First-principles data

Calculations on SnNi9 (Cmmm) (double counting: fixed, bands: pbesol, kelvin: 600) with PBEsol+DMFT at 600 K with a fixed double counting yield a magnetic ions' share of the states at the poorer edge of the gap by DMFT, taken as 0 if there is no gap or a wide band sets it of 0.00 %.